PBEsol gives B20 NiSi [P213] (-2.4% uniaxial strain along [111]) a min. optical phonon freq. at Γ (imag. as negative) of 115.7 cm^-1. PBEsol gives TlPSSe2 [Immm] a min. optical phonon freq. at Γ (imag. as negative) of 10.23 cm^-1. HSE06 predicts that Ta2PtPd [Cmmm] (+0.5% biaxial strain parallel to (001)) has a min. optical phonon freq. at Γ (imag. as negative) of 55.51 cm^-1. MEAM (force field) gives PdCu4 [I4/m] (+1.5% uniaxial strain parallel to [001]) a min. optical phonon freq. at Γ (imag. as negative) of 155.0 cm^-1.